Simulation summary

* cubic perovskite barium zirconate: revPBE unit cell volume (5 atoms) 77.08 Å³
* MgGa3 in Pm-3m: vdW-DF3-opt2 cell volume 73.12 Å³, number of formula units Z 1
* Fe6Ti6H in No. 123: r2SCAN unit cell volume (13 atoms) 164.8 Å³
* antifluorite magnesium silicide: PET-OMAD-S (machine-learned potential) volume of the unit cell 252.7 Å³, number of formula units Z 4
* zinc telluride in No. 21: LDA unit-cell volume 293.1 Å³, number of atoms in the cell 12, volume per atom 24.42 Å³
* Ta2Ti in No. 194: PBEsol conventional cell volume (12 atoms) 219.2 Å³
* Cu6Co3TiZr2 in No. 65: SevenNet-l3i5 (machine-learned potential) cell volume (48 atoms) 642.1 Å³
* In9Cu9Ni2 in No. 10: PBE cell volume 339.8 Å³, number of atoms in the cell 20
* CsZnScS3 in Cmcm: r2SCAN volume of the unit cell (Z = 4) 605.0 Å³
* Ti5YHfSc in No. 38: PBEsol volume of the unit cell (16 atoms) 311.8 Å³
* MnGe2SSe2 in No. 44: r2SCAN unit cell volume 250.6 Å³, number of atoms in the cell 12
* ZnGa in No. 123: PBE volume of the conventional unit cell 35.05 Å³, number of formula units Z 1
* Fe7O8 in No. 2: r²SCAN+U cell volume V (30 atoms) 316.8 Å³
* TaWMo2 in P2/m: RPBE volume of the conventional unit cell 66.36 Å³, number of formula units Z 1, volume per atom 16.59 Å³
* ScYSi2O7 in No. 5: MACE-MPA-0 (machine-learned potential) volume of the unit cell (22 atoms) 275.8 Å³, volume per atom 12.53 Å³
* CoMnCTe in Pmn21: SevenNet-l3i5 (machine-learned potential) unit-cell volume (Z = 2) 117.7 Å³
* Pb2Cs3F11 in No. 139: r2SCAN unit-cell volume 721.0 Å³, number of atoms in the cell 32
* Mg3Y3RhCuZn in P-62c: PET-MAD-S 1.6 (machine-learned potential) unit cell volume (Z = 2) 385.4 Å³, volume per atom 21.41 Å³
* Ge3C in No. 115: PBEsol cell volume (8 atoms) 134.9 Å³
* Pd3Ag2O8 in No. 12: r2SCAN unit cell volume 323.4 Å³, number of formula units Z 2
* In4PdLa in No. 63: r2SCAN volume of the conventional unit cell (Z = 4) 579.1 Å³, volume per atom 24.13 Å³
* LuH2O2Cl in No. 11: MACE-MPA-0 (machine-learned potential) unit cell volume (12 atoms) 136.6 Å³, volume per atom 11.39 Å³
* TiCaRb2F6 in No. 225: r2SCAN unit cell volume 655.6 Å³, number of atoms in the cell 40
* NiPtGeSi in No. 26: PBEsol unit cell volume (8 atoms) 111.9 Å³, volume per atom 13.99 Å³
* Cu3S in No. 63: r2SCAN (remark: doubtful: it relaxed to a cell whose proportions differ from the given one's by over 8%) conventional cell volume 215.7 Å³, number of formula units Z 4
* rocksalt vanadium nitride: rVV10 volume of the unit cell 71.84 Å³, number of atoms in the cell 8
* Cd3F2Br2Cl2 in No. 69: PBEsol+D3(BJ) cell volume 988.7 Å³, number of formula units Z 4
* indium(I) bromide in No. 129: optB86b-vdW unit cell volume 122.9 Å³, number of atoms in the cell 4
* ScBa3Po2Se3 in No. 193: r²SCAN+rVV10 cell volume V 587.9 Å³, number of formula units Z 2
* Ni3MnSe6 in R3: r2SCAN cell volume (hexagonal axes) 545.7 Å³, number of formula units Z 3
* Mn2CsAsS in No. 65: r²SCAN+rVV10 conventional cell volume (Z = 4) 499.6 Å³, volume per atom 24.98 Å³
* Zn3BeSTe3 in No. 160: LDA unit cell volume (hexagonal axes) 561.6 Å³, number of atoms in the cell 24